DFT results

compound	space group	theory	result
hexagonal As1 Br1 Ta1	P-6m2	PBE+D3(BJ)	cell volume 123.1 Å³; number of atoms in the cell 6
Mg2Sb2O7	C2/m	SevenNet-0 (machine-learned potential)	cell volume (Z = 2) 314.0 Å³; volume per atom 14.27 Å³
alpha-Sn	Fd-3m	PBEsol+D3(BJ)	cell volume (8 atoms) 269.5 Å³
orthorhombic Co1 Pt2 Sc3	Cmmm	r2SCAN	cell volume (24 atoms) 410.4 Å³
La2NiO4	I4/mmm	PBE	cell volume (Z = 2) 203.8 Å³
tetragonal Ge4 Hf1 V4 Zr3	I4mm	SOGGA	cell volume (24 atoms) 389.7 Å³
MgPt3Ga3	R-3	PET-OMAD-S (machine-learned potential)	cell volume (hexagonal axes, 42 atoms) 674.2 Å³
rhombohedral Ir3 Rh1 Sr2	R-3m	PET-MAD-S 1.6 (machine-learned potential)	cell volume (hexagonal axes, Z = 3) 342.8 Å³
YPd2Zn	Fm-3m	MS2	cell volume (16 atoms) 279.2 Å³
orthorhombic As2 Ba2 Zn1	Ibam	r2SCAN+rVV10	cell volume 604.0 Å³; number of formula units Z 4
trigonal C1 N1 Ta2 Ti2	P-3m1	WC	cell volume 77.57 Å³; number of atoms in the cell 6; volume per atom 12.93 Å³
hexagonal Al1 Li1	P-6m2	PET-MAD-S 1.6 (machine-learned potential)	cell volume 32.22 Å³; number of atoms in the cell 2